| Formula | Space group | Method | Result |
|---|---|---|---|
| spinel Sn3N4 | Fd-3m, #227 | PBEsol | unit cell volume (Z = 8) 739.3 Å³ |
| Rb2ZrF6 | P-3m1, #164 | PBE | unit cell volume (9 atoms) 166.7 Å³; volume per atom 18.53 Å³ |
| SrBi2Al2O7 | R32, #155 | MS-PBEl | volume of the unit cell (hexagonal axes) 621.5 Å³; number of atoms in the cell 36 |
| CrCoP | Pnma, #62 | PBE | unit cell volume 136.3 Å³; number of formula units Z 4; volume per atom 11.36 Å³ |
| U2N2ICl | P4mm, #99 | PBEsol | unit-cell volume 122.8 Å³; number of formula units Z 1; volume per atom 20.47 Å³ |
| dhcp Al | P63/mmc | PBEsol | unit cell volume 64.92 Å³; number of atoms in the cell 4 |
| MgLaCd2 | Fm-3m, #225 | MS-B86bl | volume of the unit cell (16 atoms) 410.2 Å³ |
| InPuF6 | Fm-3m, #225 | r2SCAN | conventional cell volume 665.9 Å³; number of formula units Z 4 |
| Cs2Cu2TiTe4 | C222, #21 | r2SCAN | volume of the unit cell 593.6 Å³; number of formula units Z 2; volume per atom 32.98 Å³ |
| NbNiRuIr | Pmmm | r2SCAN | volume of the conventional unit cell (4 atoms) 55.36 Å³; volume per atom 13.84 Å³ |
| CaMgAg4Se8 | I-4 | LDA | unit cell volume 618.9 Å³; number of formula units Z 2; volume per atom 22.10 Å³ |
| α-V2C | - | MS2 | cell volume 128.8 Å³; number of formula units Z 4; volume per atom 10.73 Å³ |
| Ga2SSeTe | Pm, #6 | r2SCAN+D3(BJ) | cell volume 245.5 Å³; number of atoms in the cell 10; volume per atom 24.55 Å³ |
| Rb2BaSnI6 | R3, #146 | HSE06 | unit cell volume (hexagonal axes, 30 atoms) 1551 Å³; volume per atom 51.70 Å³ |
| Na3Sr3AsSb2 | P-62m, #189 | LDA | volume of the unit cell (9 atoms) 256.8 Å³ |
| Sn2ZrTiO6 | Amm2, #38 | SevenNet-l3i5 (machine-learned potential) | unit-cell volume 291.2 Å³; number of formula units Z 2; volume per atom 14.56 Å³ |